Computed values

## TaRh2Ga (I4/mmm)
DFT-r2SCAN results
remark: doubtful
Drude plasma energy ħω_p averaged over directions: 2.933 eV
ω<sub>p</sub> (basal plane): 1.749 eV
bulk resistivity × MFP, basal plane: 58.08 10⁻¹⁶ Ω m²